## TlVSbI$_{6}$ [P312]
r2SCAN+U+rVV10 results
EFG tensor eigenvalue V$_{zz}$ for Sb: 1.13 ×10²¹ V/m²
η$_{Q}$(Sb): 0.14
absolute value of the nuclear quadrupole coupling constant of antimony: 14.8 MHz
highest NQR transition frequency for Sb: 4.44 MHz
EFG tensor eigenvalue V$_{zz}$ for I: -33.4 ×10²¹ V/m²
η$_{Q}$(I): 0.88

## Ca$_{2}$NAt [R$\bar{3}$m]
r2SCAN meta-GGA results
EFG tensor eigenvalue V$_{zz}$ for Ca: 2.20 ×10²¹ V/m²
η$_{Q}$(Ca): 0.00
absolute value of the nuclear quadrupole coupling constant of calcium: 2.17 MHz
highest NQR transition frequency for Ca: 0.466 MHz
EFG tensor eigenvalue V$_{zz}$ for N: 0.68 ×10²¹ V/m²
η$_{Q}$(N): 0.00

## Mg$_{4}$Ag [I4/mmm]
r2SCAN meta-GGA results
EFG tensor eigenvalue V$_{zz}$ for Ag: 1.23 ×10²¹ V/m²
η$_{Q}$(Ag): 0.01

## Mn$_{2}$Pt$_{2}$O$_{7}$ [Fd$\bar{3}$m]
r2SCAN+U results
EFG tensor eigenvalue V$_{zz}$ for Mn: 1.75 ×10²¹ V/m²
η$_{Q}$(Mn): 0.00
absolute value of the nuclear quadrupole coupling constant of manganese: 13.9 MHz
highest NQR transition frequency for Mn: 4.18 MHz

## lithium hexachlorohafnate [P$\bar{3}$1c]
r2SCAN+rVV10 results
EFG tensor eigenvalue V$_{zz}$ for Hf: 2.80 ×10²¹ V/m²
η$_{Q}$(Hf): 0.00
absolute value of the nuclear quadrupole coupling constant of hafnium: 228 MHz
highest NQR transition frequency for Hf: 48.8 MHz
EFG tensor eigenvalue V$_{zz}$ for Cl: 4.82 ×10²¹ V/m²
η$_{Q}$(Cl): 0.11

## Rb$_{2}$LiPuI$_{5}$ [Cmc2$_{1}$]
r2SCAN+U results
EFG tensor eigenvalue V$_{zz}$ for Li: 0.089 ×10²¹ V/m²
η$_{Q}$(Li): 0.45
absolute value of the nuclear quadrupole coupling constant of lithium: 0.086 MHz
highest NQR transition frequency for Li: 0.044 MHz

## Rb$_{2}$KInBr$_{6}$ [P2$_{1}$/c]
r2SCAN+rVV10 results
EFG tensor eigenvalue V$_{zz}$ for Rb: -1.76 ×10²¹ V/m²
η$_{Q}$(Rb): 0.24
absolute value of the nuclear quadrupole coupling constant of rubidium: 5.67 MHz
highest NQR transition frequency for Rb: 2.86 MHz
EFG tensor eigenvalue V$_{zz}$ for K: 0.47 ×10²¹ V/m²
η$_{Q}$(K): 0.45

## Ni$_{2}$Ru$_{2}$Rh$_{7}$ [P$\bar{1}$]
r2SCAN meta-GGA results
EFG tensor eigenvalue V$_{zz}$ for Ni: -1.26 ×10²¹ V/m²
η$_{Q}$(Ni): 0.47
absolute value of the nuclear quadrupole coupling constant of nickel: 4.95 MHz
highest NQR transition frequency for Ni: 2.56 MHz
EFG tensor eigenvalue V$_{zz}$ for Ru: 1.30 ×10²¹ V/m²
η$_{Q}$(Ru): 0.65

## Ca$_{2}$Rh$_{3}$ZnAs$_{4}$ [P$\bar{4}$m2]
r2SCAN meta-GGA results
EFG tensor eigenvalue V$_{zz}$ for Ca: 0.63 ×10²¹ V/m²
η$_{Q}$(Ca): 0.95
absolute value of the nuclear quadrupole coupling constant of calcium: 0.625 MHz
highest NQR transition frequency for Ca: 0.121 MHz
EFG tensor eigenvalue V$_{zz}$ for Zn: -0.28 ×10²¹ V/m²
η$_{Q}$(Zn): 0.00

## Ca$_{2}$ZnBiSb [Pmmn]
r2SCAN+rVV10 results
EFG tensor eigenvalue V$_{zz}$ for Ca: 0.59 ×10²¹ V/m²
η$_{Q}$(Ca): 0.18
absolute value of the nuclear quadrupole coupling constant of calcium: 0.578 MHz
highest NQR transition frequency for Ca: 0.123 MHz
EFG tensor eigenvalue V$_{zz}$ for Zn: 10.7 ×10²¹ V/m²
η$_{Q}$(Zn): 0.15

## Ta$_{4}$NbSe$_{10}$ [R3m]
r2SCAN+rVV10 results
EFG tensor eigenvalue V$_{zz}$ for Nb: -7.97 ×10²¹ V/m²
η$_{Q}$(Nb): 0.00
absolute value of the nuclear quadrupole coupling constant of niobium: 61.6 MHz
highest NQR transition frequency for Nb: 10.3 MHz

## Pd$_{7}$In$_{2}$Ga$_{2}$ [P$\bar{1}$]
r2SCAN meta-GGA results
EFG tensor eigenvalue V$_{zz}$ for In: 10.3 ×10²¹ V/m²
η$_{Q}$(In): 0.91
absolute value of the nuclear quadrupole coupling constant of indium: 192 MHz
highest NQR transition frequency for In: 29.8 MHz
EFG tensor eigenvalue V$_{zz}$ for Ga: 2.65 ×10²¹ V/m²
η$_{Q}$(Ga): 0.89